Formula  Method  Result
MoC(11-20) on an AlF3(10-11) substrate  r2SCAN+rVV10  shortest distance across 2.18 Å; interface dipole -2.33 eV
PrAlO3(01-12) on a Bi2Te3(0001) substrate  r2SCAN+rVV10  shortest distance across 2.04 Å
InGaSb2(100) [zincblende (110)] on a CrSi2(10-10) substrate  r2SCAN+rVV10  shortest distance across 2.67 Å
CsF(100) on a Si(100) substrate, fit 3  r2SCAN+rVV10  shortest distance across 1.69 Å; interface dipole -1.52 eV
Pb(110) on a Li2CN2(101) substrate  r2SCAN+rVV10  shortest distance across 2.95 Å; interface dipole 0.798 eV
Pm-3m SmRh(110) on I23 Bi12GeO20(110)  r2SCAN+rVV10  shortest distance across 1.97 Å; interface dipole -0.50 eV
Pm-3m TiIr3(110) on F-43m AlSb(110)  r2SCAN+rVV10  shortest distance across 2.44 Å; interface dipole 0.124 eV
BiScO3(010) on an Ag2SeO4(011) substrate  r2SCAN+rVV10  shortest distance across 2.14 Å
Pt(100) on a PdS(001) substrate  r2SCAN+rVV10  shortest distance across 2.24 Å; interface dipole 0.48 eV
Nb3Sn(110) on a La2Hf2O7(110) substrate  r2SCAN+rVV10  shortest distance across 2.06 Å; interface dipole 1.19 eV
Au(111) on a Zr3GeO8(001) substrate, fit 2  r2SCAN+rVV10  shortest distance across 2.45 Å; interface dipole 0.485 eV
P-6m2 WC(10-10) on F-43m InSb(100)  r2SCAN+rVV10  shortest distance across 2.23 Å; interface dipole 1.29 eV
I41md TaP(001) on C2/m TaSb2(20-1)  r2SCAN+rVV10  shortest distance across 2.64 Å
Ni(100) on a PrSF(001) substrate  r2SCAN+rVV10  shortest distance across 2.23 Å; interface dipole 0.19 eV
Au(111) on a Si2N2O(010) substrate  r2SCAN+rVV10  shortest distance across 2.22 Å; interface dipole -0.64 eV
Pt3Si(10-1) on a PtO2(100) substrate  r2SCAN+rVV10  shortest distance across 1.67 Å; interface dipole -1.55 eV